Calculated properties

Calculations on Cu3Au3Ta2Te8 [#160] (temperature: 600, bands: hse06, carriers: holes, doping: 19) with r2SCAN's bands fitted to HSE06's (with spin-orbit coupling) yield a band gap used in the calculation (HSE06 with spin-orbit coupling) of 1.54 eV.
With HSE06, we obtain for Ga4NSb3 [#25] a density of states within about 0.2 eV of the Fermi energy of 0.070 states/eV per atom.
With r2SCAN with HSE06 band edges, we obtain for an Er-for-Al substitution in Al2CS [#122] (remark: 4f levels left out) a (+2/+1) thermodynamic transition level above the valence band edge of 0.19 eV, a (+2/+1) thermodynamic transition level below the conduction band edge of 2.34 eV, a (+1/0) thermodynamic transition level above the valence band edge of 0.88 eV and a (+1/0) thermodynamic transition level below the conduction band edge of 1.65 eV.
Calculations on TaTiSi [#139] with r2SCAN yield a room-temperature resistivity of 20.6 uOhm cm.